Computed values

Task: estimate the PET-OMAD-S (machine-learned potential) result for Al3AsP2 (space group C2/m).
Answer: lowest optical phonon at the zone centre (negative if imaginary) 55.88 cm⁻¹

Q: What does PBEsol give for CuO8PtRu2 (space group Immm) (-1% (100) biaxial strain)?
A: The lowest optical phonon at the zone centre (negative if imaginary) is 48.08 cm⁻¹.

Q: What does PET-OMat-S (machine-learned potential) give for BeBi4CdGe2 (space group I-4)?
A: The lowest optical phonon at the zone centre (negative if imaginary) is 29.97 cm⁻¹.

Q: What does PET-MAD-S 1.6 (machine-learned potential) give for Cu3Mo3Ru2 (space group Amm2)?
A: The lowest optical phonon at the zone centre (negative if imaginary) is 16.47 cm⁻¹.